Calculated properties

When orthorhombic Ga2K3Sb2 (space group Immm) is calculated with r2SCAN+rVV10, the real part ε1 of the complex permittivity for 633 nm light is 9.6 and the imaginary part of the relative permittivity at 633 nm is 5.0.